Simulation summary

## Ag2PdAuI6 in P-1
r2SCAN+rVV10 results
absolute value of the spin moment μS at the Au site (SOC included): 0.18 μ_B

## Pu(BH4)3 in Fm-3c
DFT-r2SCAN results
absolute value of the spin moment μS at the Pu site (SOC included): 4.25 μ_B